DFT results

crystal	symmetry	method	result
Hf4Nb2C3P3	C2/c, #15	r2SCAN	5d-projected local density of states at the Fermi level per eV per hafnium atom 0.34; 4d-projected local density of states at the Fermi level per eV per niobium atom 0.52; 2p-projected local density of states at the Fermi level per eV per carbon atom 0.078; 3p-projected local density of states at the Fermi level per eV per phosphorus atom 0.12
Nb5Te4	I4/m	r2SCAN+rVV10	ρ 8.22 g/cm^3; energy of cohesion 5.34 eV atom⁻¹; density of states at the Fermi level 0.561 per eV per atom
α-Sr3(PO4)2	-	rVV10	stiffness matrix element C33 197 GPa; stiffness matrix element C44 44.5 GPa; stiffness matrix element C66 43.9 GPa
Ni2Sb3	P63/mmc, #194	r2SCAN	modulus of rigidity (G) 30 GPa; tensile modulus 79 GPa